First-principles data

Compound; Symmetry; Functional; Result
MoSnTe4; No. 8; optPBE-vdW; "unit cell volume 360.9 Å³; number of formula units Z 2; volume per atom 30.08 Å³"
Pt3Ag; Pmm2; SevenNet-l3i5 (machine-learned potential); "unit-cell volume (4 atoms) 64.75 Å³; volume per atom 16.19 Å³"
GaLiO2; No. 141; DFT (PBEsol); "volume of the unit cell (16 atoms) 138.8 Å³; volume per atom 8.678 Å³"
ScMnGa; Imma; r2SCAN meta-GGA; "unit cell volume 205.7 Å³; number of atoms in the cell 12"
CuF6Ni; No. 148; DFT (PBEsol); "volume of the unit cell (hexagonal axes) 265.3 Å³; number of atoms in the cell 24"
Li5O10Ti2V3; No. 2; r2SCAN+U; "conventional cell volume (20 atoms) 181.0 Å³; volume per atom 9.050 Å³"
HgSSeTe2Zn3; No. 8; r2SCAN meta-GGA; "volume of the conventional unit cell 419.7 Å³; number of atoms in the cell 16"
layered hexagonal NSc; -; r2SCAN+rVV10; "unit-cell volume 53.70 Å³; number of formula units Z 2"